| crystal | space group | theory | vibrational entropy (50 K) [J/(mol K)] | vibrational entropy (100 K) [J/(mol K)] | vibrational entropy (200 K) [J/(mol K)] | vibrational entropy (298 K) [J/(mol K)] | vibrational entropy (600 K) [J/(mol K)] | vibrational entropy (1000 K) [J/(mol K)] | observed |
|---|---|---|---|---|---|---|---|---|---|
| tetragonal Tl<sub>2</sub>TeI<sub>2</sub>Cl<sub>4</sub> | I4/m | r²SCAN+rVV10 | 121.5 | 233.1 | 371.7 | 457.2 | 612.0 | 726.3 | - |
| hexagonal SmRu<sub>2</sub> | P6<sub>3</sub>/mmc | r²SCAN | 15.6 | 46.5 | 90.9 | 119.1 | 170.7 | 208.5 | - |
| cubic Mo<sub>3</sub>Sb<sub>7</sub> | Im-3m | r²SCAN | 44 | 139 | 282 | 375 | 546 | 672 | - |
| monoclinic Mg(BF<sub>4</sub>)<sub>2</sub> | C2/m | r²SCAN+rVV10 | 24 | 67 | 147 | 213 | 363 | 491 | - |
| monoclinic Zr(C<sub>2</sub>O<sub>4</sub>)(OH)<sub>2</sub> | C2/c | r²SCAN | 10 | 35 | 94 | 147 | 275 | 390 | - |
| rhombohedral Sr<sub>3</sub>YRhO<sub>6</sub> | R-3c | r²SCAN | 14 | 63 | 165 | 249 | 422 | 558 | - |
| orthorhombic FeB | Cmcm | r²SCAN | 0.6 | 4.6 | 17.6 | 30.0 | 58.8 | 82.8 | FeB (Pnma): standard entropy = 27.7 J/(mol K) (298 K) |
| Ho3Au3Sb4 | I-43d | r²SCAN | 80 | 199 | 355 | 451 | 623 | 750 | - |
| Rb2In2As2O | C2/m | r²SCAN+rVV10 | 45.5 | 117.6 | 217.7 | 282.1 | 400.4 | 488.6 | - |
| monoclinic Y<sub>2</sub>GeO<sub>5</sub> | C2/c | r²SCAN | 10.4 | 40.8 | 106.4 | 161.6 | 280.8 | 377.6 | - |
| FeC6H2O4N2·2H2O | P-1 | r²SCAN+rVV10 | 21 | 67 | 162 | 244 | 456 | 659 | - |
| rhombohedral K<sub>2</sub>MnNb<sub>6</sub>Cl<sub>18</sub> | R-3 | r²SCAN+U | 94 | 286 | 624 | 864 | 1315 | 1652 | - |
| calcite-type InBO<sub>3</sub> | - | r²SCAN | 3.5 | 17.0 | 48.5 | 76.5 | 142.0 | 199.0 | - |
| tetragonal ReAlGe | I4mm | r²SCAN | 3.6 | 19.2 | 52.8 | 78.3 | 127.5 | 165.0 | - |
| orthorhombic Ba<sub>4</sub>Mn<sub>3</sub>O<sub>10</sub> | Cmce | r²SCAN+U | 32 | 109 | 257 | 381 | 641 | 850 | - |
| monoclinic Y<sub>2</sub>NBr<sub>2</sub>Cl | C2/m | r²SCAN+rVV10 | 19.8 | 64.2 | 137.4 | 189.0 | 288.0 | 363.0 | - |
| trigonal SrRu<sub>2</sub>O<sub>6</sub> | P-31m | r²SCAN | 14.4 | 46.8 | 117.0 | 177.3 | 312.3 | 421.2 | - |
| Co₃HoB₂ | P6/mmm, no. 191 | r²SCAN | 7.2 | 32.4 | 86.4 | 130.8 | 223.8 | 297.6 | - |
| rhombohedral Cs<sub>3</sub>Y<sub>2</sub>Br<sub>9</sub> | R-3c | r²SCAN+rVV10 | 178 | 357 | 577 | 711 | 952 | 1130 | - |
| Cu6MgO8 | Fm-3m | r²SCAN | 14 | 60 | 172 | 274 | 499 | 682 | - |
| orthorhombic Ca<sub>2</sub>SnO<sub>4</sub> | Imma | r²SCAN | 7.0 | 28.7 | 84.7 | 135.1 | 242.9 | 328.3 | Ca2SnO4 (Pbam): standard entropy = 128.3 J/(mol K) (298 K) |
| monoclinic Cr(BF<sub>4</sub>)<sub>2</sub> | C2/c | r²SCAN+U | 28 | 75 | 160 | 227 | 378 | 507 | - |
| fibrous red phosphorus (P) | - | r²SCAN+rVV10 | 2.3 | 6.4 | 15.3 | 22.9 | 38.6 | 50.9 | P (white, cubic, I-43m): standard entropy = 41.09 J/(mol K) (298 K) |
| MgMnO3 | R-3 | r²SCAN+U | 1.0 | 9.0 | 37.0 | 67.0 | 138.5 | 198.5 | - |
| Ag2MnSnS4 | I-4 | r²SCAN | 58.4 | 124.8 | 227.2 | 297.6 | 431.2 | 532.0 | - |
| tetragonal Rh<sub>2</sub>CoSn | I4/mmm | r²SCAN | 11.6 | 44.0 | 99.2 | 136.0 | 203.6 | 254.4 | - |
| Na4Al3Ge3O12Br | P-43n | r²SCAN | 44 | 138 | 324 | 476 | 807 | 1083 | - |
| tetragonal PdCrTiO<sub>6</sub> | P4<sub>2</sub>nm | r²SCAN | 5.4 | 26.1 | 85.5 | 143.1 | 274.5 | 382.5 | - |
| orthorhombic BaLa<sub>2</sub>O<sub>4</sub> | Cmcm | r²SCAN | 22.4 | 66.5 | 145.6 | 205.1 | 319.2 | 406.7 | - |
| HfIr3 | Pm-3m | r²SCAN | 12.4 | 49.2 | 106.8 | 144.4 | 212.8 | 263.6 | - |
| trigonal NiU<sub>2</sub>O<sub>6</sub> | P321 | r²SCAN+U | 14.4 | 50.4 | 131.4 | 198.9 | 339.3 | 450.0 | - |
| KC3O5N4H | P-1 | r²SCAN | 35 | 90 | 175 | 239 | 396 | 543 | - |